At the r²SCAN level, ordered LaSn0.5Si0.5 (Amm2) shows a conventional cell volume (16 atoms) of 464.6 Å³.